DFT results

[r²SCAN+U ΔSCF, scaled to measurement] triclinic Gd₂LuYSi₂O₁₀ (P-1): Ce³⁺ 4f→5d_1 excitation energy = 3.46 eV, Ce³⁺ 5d → 4f emission band position = 2.78 eV
[r²SCAN+U ΔSCF, scaled to measurement] tetragonal LiGdSi₂N₄ (I-4): Ce³⁺ 4f→5d_1 excitation energy = 2.81 eV, Ce³⁺ 5d → 4f emission band position = 2.67 eV